DFT results

- ordered AgGaTe1.5Se0.5 in #5, (110) slab, top layer Se, then Ga, from the bulk band edges: r2SCAN+rVV10 surface electron affinity (EA) 4.60 eV
- alumotantite (AlTaO4), (010) slab, top layer 2 O, then Al, from the bulk band edges: HSE06 surface electron affinity (EA) 2.94 eV
- BiSbSe3, two-dimensional (2D) nanosheet: r2SCAN+rVV10 electron affinity (EA) 4.87 eV
- BaIn2Te2S2 in #66, (011) slab, top layer Te, then S, from the bulk band edges: r2SCAN+rVV10 surface electron affinity (EA) 3.93 eV